{"compound": "KSb", "space_group": "P21/c", "method": "r²SCAN-L", "volume of the conventional unit cell [Å³]": 610.1, "number of formula units Z": 8}
{"compound": "CsAcF4", "space_group": "P4/mmm", "method": "r2SCAN", "unit cell volume (Z = 1) [Å³]": 126.6, "volume per atom [Å³]": 21.11}
{"compound": "Hg2Ta3Se6", "space_group": "R3m", "method": "r²SCAN+rVV10", "volume of the conventional unit cell (hexagonal axes) [Å³]": 763.0, "number of formula units Z": 3, "volume per atom [Å³]": 23.12}
{"compound": "MgCd₃Sn₂O₆", "space_group": "#156", "method": "SevenNet-l3i5 (machine-learned potential)", "volume of the conventional unit cell [Å³]": 205.7, "number of formula units Z": 1}
{"compound": "TlAlPAs", "space_group": "#160", "method": "LDA", "unit cell volume (hexagonal axes) [Å³]": 290.0, "number of formula units Z": 3, "volume per atom [Å³]": 24.16}
{"compound": "zinc aluminate (ZnAl₂O₄)", "space_group": "#74", "method": "r2SCAN", "conventional cell volume [Å³]": 264.8, "number of atoms in the cell": 28, "volume per atom [Å³]": 9.457}
{"compound": "LiAlO2", "space_group": "C2/m", "method": "r2SCAN", "cell volume V [Å³]": 123.5, "number of formula units Z": 4, "volume per atom [Å³]": 7.720}
{"compound": "Ba2SiGeTe6", "space_group": "P1", "method": "SevenNet-l3i5 (machine-learned potential)", "conventional cell volume [Å³]": 385.2, "number of atoms in the cell": 10, "volume per atom [Å³]": 38.52}
{"compound": "Fe3PtPd4", "space_group": "Pmmm", "method": "PET-OMat-S (machine-learned potential)", "cell volume V (8 atoms) [Å³]": 114.3}
{"compound": "HfGeTe", "space_group": "#129", "method": "r²SCAN+rVV10", "unit cell volume (Z = 2) [Å³]": 126.8, "volume per atom [Å³]": 21.14}
{"compound": "As2Se3", "space_group": "C2/m", "method": "revPBE+D3(BJ)", "cell volume V [Å³]": 440.8, "number of atoms in the cell": 20, "volume per atom [Å³]": 22.04}
{"compound": "Cs₃BAs₂", "space_group": "#15", "method": "r²SCAN+rVV10", "volume of the unit cell (24 atoms) [Å³]": 919.4}
{"compound": "SnZn₄Se₅", "space_group": "#139", "method": "PBEsol", "unit cell volume [Å³]": 399.2, "number of formula units Z": 2}
{"compound": "SrAu₂O₄", "space_group": "#88", "method": "PET-OMat-S (machine-learned potential)", "unit cell volume (28 atoms) [Å³]": 408.2}
{"compound": "PdIn", "space_group": "P-6m2", "method": "PBE", "cell volume V [Å³]": 37.69, "number of atoms in the cell": 2}
{"compound": "MgYAg", "space_group": "#189", "method": "PET-OMat-S (machine-learned potential)", "cell volume V (Z = 3) [Å³]": 213.3}
{"compound": "LuAc3Te6", "space_group": "R-3c", "method": "r²SCAN+rVV10", "cell volume (hexagonal axes) [Å³]": 2113, "number of atoms in the cell": 60}
{"compound": "Nb₂Cu", "space_group": "#129", "method": "PET-OMat-S (machine-learned potential)", "volume of the unit cell (6 atoms) [Å³]": 98.44, "volume per atom [Å³]": 16.41}
{"compound": "TlRuO₄", "space_group": "#2", "method": "r2SCAN", "unit-cell volume (36 atoms) [Å³]": 442.4, "volume per atom [Å³]": 12.29}
{"compound": "MgCd₂S₂Se", "space_group": "#119", "method": "PBEsol", "unit cell volume (Z = 2) [Å³]": 300.8}
{"compound": "Ba₂La₂MgW₂O₁₂", "space_group": "#148", "method": "r2SCAN", "cell volume V (hexagonal axes) [Å³]": 768.4, "number of atoms in the cell": 57}
{"compound": "ScSb₃Se₄Te₂", "space_group": "#8", "method": "r²SCAN+D3(BJ)", "cell volume [Å³]": 563.1, "number of formula units Z": 2, "volume per atom [Å³]": 28.15}
{"compound": "CaYFe4Si4", "space_group": "P4/mmm", "method": "PBEsol", "unit cell volume [Å³]": 146.8, "number of formula units Z": 1}
{"compound": "Ge₂SiC₂", "space_group": "#46", "method": "PBEsol", "unit-cell volume [Å³]": 263.6, "number of atoms in the cell": 20}
{"compound": "Na2CuAsS4", "space_group": "I-42m", "method": "HISS", "cell volume V (Z = 2) [Å³]": 366.5}
{"compound": "Sn₂GeSi₃C₂", "space_group": "#25", "method": "MACE-MPA-0 (machine-learned potential)", "remark": "doubtful: it relaxed to a cell whose proportions differ from the given one's by over 8%", "cell volume [Å³]": 144.6, "number of formula units Z": 1}
{"compound": "Mg₂LaAg₂", "space_group": "#139", "method": "PET-OMat-S (machine-learned potential)", "volume of the unit cell [Å³]": 242.6, "number of atoms in the cell": 10}
{"compound": "Ti₂SiGeO₈", "space_group": "#44", "method": "PET-OMat-S (machine-learned potential)", "volume of the conventional unit cell (24 atoms) [Å³]": 235.0, "volume per atom [Å³]": 9.791}
{"compound": "Y₃Al₃Mo₂O₁₂", "space_group": "#230", "method": "r²SCAN+U", "unit cell volume [Å³]": 1894, "number of atoms in the cell": 160}
{"compound": "Mg₂AlSbN₄", "space_group": "#31", "method": "PET-OMat-S+D3(BJ) (machine-learned potential)", "unit cell volume [Å³]": 200.8, "number of atoms in the cell": 16}
{"compound": "SrNi₂F₆", "space_group": "#162", "method": "r2SCAN", "unit cell volume [Å³]": 124.4, "number of formula units Z": 1}
{"compound": "Li2SrSnTe2Se2", "space_group": "Fmm2", "method": "r2SCAN", "cell volume (Z = 4) [Å³]": 921.8}